DFT results

foordite SnNb2O6; SCAN; volume of the unit cell 467.3 Å³; number of atoms in the cell 36; volume per atom 12.98 Å³
PbBiU4N4 [P4/mmm]; r2SCAN+rVV10; volume of the unit cell 192.3 Å³; number of atoms in the cell 10
θ-CuGa2 [P4/mmm]; PBE+D3(BJ); volume of the unit cell 45.55 Å³; number of formula units Z 1
Rb2TaNbO6 [R3m]; DFT-r2SCAN; volume of the unit cell (hexagonal axes) 405.3 Å³; number of atoms in the cell 30